First-principles data

Calculations on Cu_{Pd} (12-fold site) in La₃Pd₅Si (space group C2/m) (1 in 20) with HSE06 (remark: doubtful: it includes the strain energy of another functional's geometry) yield a substitution energy of 1.30 eV.

Calculations on LaPdSiN (space group P4/nmm) with r2SCAN yield a shear modulus of 61.0 GPa, a Young's modulus of 160 GPa, a Poisson ratio of 0.31, a density of 7.13 g/cm³, a hydrostatic bulk modulus of 136 GPa and a universal anisotropy index of 0.35.

Calculations on Fe₃V(PO₄)₄ (space group Pm) with r2SCAN+U yield a bulk over shear modulus of 1.17, a longitudinal sound speed of 6.08 km/s, a transverse sound speed of 3.84 km/s, a mean sound speed of 4.23 km/s, a Debye temperature of 557 K and a minimum lattice thermal conductivity of 1.5 W/(m K).

With r2SCAN, we obtain for Y₃Fe₅Al₁₉ (space group Cmcm) a bulk modulus of 94 GPa.

With r2SCAN, we obtain for ScVGe (space group P4/nmm) a volume of 17.0 Å³ per atom.

Calculations on Ge substituting for B (next to 4 As) in B4PAs2Sb (space group R3m) (1 in 16) with WC yield a calculated gap between filled and empty levels of 0.000 eV.

With HSE06, we obtain for Zn₃MnSe₄ (space group P-43m) a calculated band gap of 2.46 eV.

Calculations on PTeCl₉ (space group Ima2) with r2SCAN+rVV10 yield a gap slope with pressure of 17.7 meV/GPa, a calculated gap slope with log volume of -0.24 eV, a calculated least direct gap slope with log volume of -0.39 eV and a hydrostatic bulk modulus of 13.8 GPa.

Calculations on W3Mn (space group Cmmm) with LDA yield a density of states within about 0.2 eV of the Fermi level of 0.746 states/eV per atom, a mean Fermi velocity of 4.295 10⁵ m/s, a spin polarisation near the Fermi level of 34.82 % and a largest spin moment on one atom of 1.611 μB.

With r2SCAN+rVV10 with HSE06 band edges, we obtain for HfSSe on PdSe2 an electron barrier from the lower sheet into the upper of -1.039 eV.

With r2SCAN, we obtain for Sc₃SeS₃ (space group I4₁32) a shear modulus of 44.4 GPa, a Young's modulus of 110 GPa, a Poisson ratio of 0.24, a density of 3.48 g/cm³, a hydrostatic bulk modulus of 69.5 GPa and a universal anisotropy index of 0.41.

Calculations on SrZnH₄ (space group I4₁/a) with r2SCAN yield a volume of 12.4 Å³ per atom.